Simulation summary

[r2SCAN] FeCo6Ge3 (space group P2_1/m): cell volume per atom = 11.7 Å³/atom
[r2SCAN] MgZn2Sb2 (space group P-3m1): average interband ε₂ between 800 and 2500 nm = 2.8
[r2SCAN] ScFe3B4 (space group Cmcm): cell volume per atom = 8.9 Å³/atom
[r2SCAN] CuBSeS (space group Cc), small hole polaron (remark: no self-trapped carrier was found): self-trapping energy = 0.00 eV
[r2SCAN] Rb3TlOs2O8 (space group P-3m1), Os-189 Moessbauer spectrometry: osmium isomer shift δIS (rel. to Ir-189 source) = -1.52 mm/s
[r2SCAN+SOC] Cu2HgSnTe4 (space group I-42m), holes (remark: The undoped crystal's own electrons and holes change the coefficient by 10 μV/K or more up to 10²⁰ per cm³ at 300 K, up to 10²⁰ at 600 K and up to 10²⁰ at 900 K, and the second set's often at heavier doping and lower temperature too. Those values, of which some even have their sign reversed, hang on the overlap, and on giving electrons and holes the same relaxation time. r2SCAN can close a real gap. HSE06 gives these bands a gap of 0.19 eV): peak relaxation-time-normalized power factor at 300 K = 5.0 ×10¹⁰ W/(m K² s), peak relaxation-time-normalized power factor at 600 K = 19 ×10¹⁰ W/(m K² s), peak relaxation-time-normalized power factor at 900 K = 36 ×10¹⁰ W/(m K² s)
[r2SCAN+U] TaWO5 (space group C2/c): density = 8.67 g/cm^3
[HSE06] La3TiO6 (space group Cmc2_1): calculated Eg^dir = 1.76 eV